Calculations on hexagonal Ca3BN3 [No. 176] with DFT-HSE06 yield a unit cell volume of 197.3 Å³, a number of atoms in the cell of 14 and a volume per atom of 14.09 Å³. With DFT-PBE, we obtain for trigonal ZnHgSe2 [No. 156] a unit cell volume of 540.1 Å³ and a number of formula units Z of 5. Calculations on Hf3W5N8 [Pmm2] with DFT-PBEsol yield a unit cell volume (16 atoms) of 166.7 Å³ and a volume per atom of 10.42 Å³. Calculations on monoclinic Pt4Si3Ge [No. 6] with r2SCAN+rVV10 yield a unit cell volume of 122.2 Å³ and a number of atoms in the cell of 8. With r2SCAN+rVV10, we obtain for NaCaSiO3(OH) [P21] a unit cell volume of 183.4 Å³ and a number of atoms in the cell of 16. Calculations on monoclinic MnGdTeO6 [No. 15] with r2SCAN+U yield a unit cell volume of 459.0 Å³, a number of formula units Z of 4 and a volume per atom of 12.75 Å³. Calculations on monoclinic Cu2InAl [No. 10] with SevenNet-l3i5 (machine-learned potential) (remark: doubtful: it relaxed to a cell whose proportions differ from the given one's by over 8%) yield a unit cell volume (4 atoms) of 62.68 Å³. With DFT-HSE06, we obtain for orthorhombic calcium bismuth tantalate a unit cell volume (Z = 4) of 756.6 Å³. With DFT-PBE, we obtain for tetragonal SnNbBa2O6 [No. 123] a unit cell volume (Z = 1) of 149.7 Å³ and a volume per atom of 14.97 Å³. Calculations on monoclinic Ta20Si13 [No. 15] with DFT-PBEsol yield a unit cell volume (Z = 4) of 2053 Å³. Calculations on rhombohedral AcKSeTe [No. 160] with DFT-r2SCAN yield a unit cell volume (hexagonal axes, 12 atoms) of 456.9 Å³. With Tersoff (force field), we obtain for rhombohedral Ge5Si2 [No. 160] a unit cell volume (hexagonal axes) of 917.2 Å³ and a number of atoms in the cell of 42. With DFT-PBEsol, we obtain for HfPd [Pm-3m] a unit cell volume (2 atoms) of 35.21 Å³. With PET-OMAD-S (machine-learned potential), we obtain for tetragonal TlIn4Sc5 [No. 123] a unit cell volume of 217.2 Å³ and a number of atoms in the cell of 10. Calculations on trigonal Al3CuTi [No. 156] with EAM (force field) yield a unit cell volume of 87.90 Å³, a number of atoms in the cell of 5 and a volume per atom of 17.58 Å³. With DFT-r2SCAN, we obtain for orthorhombic GaNiLa2 [No. 38] a unit cell volume of 200.6 Å³ and a number of atoms in the cell of 8. Calculations on WTaSi4 [Cmmm] with PET-OMAD-S (machine-learned potential) yield a unit cell volume (Z = 2) of 166.4 Å³. Calculations on orthorhombic CaBaS2 [No. 59] with DFT-r2SCAN yield a unit cell volume of 225.0 Å³, a number of formula units Z of 2 and a volume per atom of 28.12 Å³. Calculations on tetragonal TaAsP [No. 129] with DFT (LDA) yield a unit cell volume (Z = 2) of 93.35 Å³. Calculations on Zr2NiSi3 [P63/mmc] with HISS yield a unit cell volume of 173.1 Å³ and a number of formula units Z of 2. Calculations on VW [Cmmm] with DFT-PBEsol yield a unit cell volume of 57.63 Å³ and a number of formula units Z of 2. Calculations on TaVP2 [Imm2] with DFT-PBE yield a unit cell volume (Z = 2) of 117.2 Å³ and a volume per atom of 14.65 Å³. With DFT-r2SCAN, we obtain for cubic Pb2K2Se3 [No. 199] a unit cell volume of 869.7 Å³ and a number of atoms in the cell of 28. Calculations on tetragonal PtFe2Cr [No. 119] with SevenNet-l3i5 (machine-learned potential) yield a unit cell volume of 101.2 Å³ and a number of formula units Z of 2. With HSE06+D3(BJ), we obtain for orthorhombic AlInS3 [No. 36] a unit cell volume (20 atoms) of 427.2 Å³ and a volume per atom of 21.36 Å³. Calculations on cubic rhenium(VI) oxide with DFT-PBEsol yield a unit cell volume (4 atoms) of 53.44 Å³ and a volume per atom of 13.36 Å³. Calculations on RbRhSe2 [R3m] with PET-OMAD-S (machine-learned potential) yield a unit cell volume (hexagonal axes, 12 atoms) of 280.9 Å³ and a volume per atom of 23.41 Å³. Calculations on In3Al2P2As3 [Cm] with DFT-HSE06 yield a unit cell volume of 500.3 Å³, a number of atoms in the cell of 20 and a volume per atom of 25.01 Å³. With r2SCAN+rVV10, we obtain for tetragonal Sc9As5O5 [No. 85] a unit cell volume of 631.9 Å³ and a number of atoms in the cell of 38. Calculations on Al2GeSiO7 [Cm] with PET-OMat-S (machine-learned potential) yield a unit cell volume (22 atoms) of 237.4 Å³. Calculations on hexagonal YSc3N2 [No. 194] with PET-OMat-S (machine-learned potential) yield a unit cell volume of 203.3 Å³, a number of atoms in the cell of 12 and a volume per atom of 16.95 Å³. With SevenNet-0 (machine-learned potential), we obtain for monoclinic Ga2ZnLa2 [No. 12] a unit cell volume of 510.2 Å³ and a number of atoms in the cell of 20.